DFT results

HSE06 run on Mo3S4Br4 (R3m) finished: calculated minimum direct band gap = 2.24 eV
HSE06 run on MoO2F2 (Fmm2, no. 42) finished: calculated minimum direct band gap = 5.50 eV
HSE06 run on Li4TiO4 (P-43m) finished: calculated minimum direct band gap = 6.48 eV, density = 2.74 g/cm3, E_compound − E_competing phases = 90 meV per atom
HSE06+D3 run on KPS2 (C2/c, no. 15) finished: calculated minimum direct band gap = 2.07 eV, density = 2.05 g/cm3
r2SCAN+U run on Mn3Ca7F20 (P2/m, no. 10) finished: calculated minimum direct band gap = 5.41 eV
HSE06 run on In2ZnTe4 (I-42m, no. 121) finished: calculated minimum direct band gap = 1.45 eV; vs measured: In2ZnTe4 (phase not stated): smallest direct gap = 1.87 eV (300 K, unpolarized, reflection)
HSE06 run on InTlF4 (Cmcm, no. 63) finished: calculated minimum direct band gap = 4.85 eV, density = 5.77 g/cm3, E_compound − E_competing phases = 11 meV per atom
HSE06 run on high-temperature BaSiO3 finished: calculated minimum direct band gap = 6.50 eV
HSE06 run on Ta3PoI7 (P3m1, no. 156) finished: calculated minimum direct band gap = 1.07 eV
r2SCAN run on PbAsF9 (C2/c, no. 15) finished: calculated minimum direct band gap = 1.41 eV
r2SCAN run on Ba2GdTaO6 (I4/m) finished: calculated minimum direct band gap = 3.89 eV
r2SCAN+D4 run on TiNF (P4/nmm) finished: calculated minimum direct band gap = 1.54 eV